First-principles data

When trigonal ordered Cd₀.₅Hg₀.₅Se (space group P3m1) is calculated with Stillinger-Weber (force field), the conventional cell volume (4 atoms) is 111.7 Å³. We ran DFT-r2SCAN on Ba3NiRu2O9 (space group P63/mmc) and found that its conventional cell volume (Z = 2) is 403.2 Å³. We ran r2SCAN+rVV10 on orthorhombic magnesium silicon nitride and found that its conventional cell volume (Z = 4) is 168.8 Å³ and its volume per atom is 10.55 Å³. We ran DFT-r2SCAN on cubic KCuZn₁₂ (space group Fm3̄c) and found that its conventional cell volume (Z = 8) is 1768 Å³. We ran SevenNet-0 (machine-learned potential) on rhombohedral HfSnO₄ (space group R3̄m) and found that its conventional cell volume (hexagonal axes, Z = 3) is 201.9 Å³ and its volume per atom is 11.22 Å³. We ran DFT-r2SCAN on trigonal TaNb₂C₂HS (space group P3̄m1) and found that its conventional cell volume (14 atoms) is 171.8 Å³. We ran PBE+U on trigonal Sr₅V₃Mn₂O₁₅ (space group P3̄m1) and found that its conventional cell volume is 316.0 Å³ and its number of atoms in the cell is 25. When trigonal Pd₉HfPb₂ (space group P3̄m1) is calculated with PET-OMat-S (machine-learned potential), the conventional cell volume (12 atoms) is 203.7 Å³ and the volume per atom is 16.98 Å³. We ran DFT-r2SCAN on tetragonal La₂Ni₂Ga (space group P4/mbm) and found that its conventional cell volume (Z = 2) is 211.5 Å³. When tetragonal Mo₃Ru₄Ti (space group I4/mmm) is calculated with DFT-PBEsol, the conventional cell volume (16 atoms) is 230.1 Å³ and the volume per atom is 14.38 Å³. When monoclinic strontium molybdate (SrMoO₄) (space group C2/c) is calculated with r2SCAN+D3(BJ)-ATM, the conventional cell volume is 344.8 Å³, the number of formula units Z is 4 and the volume per atom is 14.36 Å³. When BaCa2PbO (space group P4/mmm) is calculated with DFT-PBE, the conventional cell volume (5 atoms) is 136.7 Å³.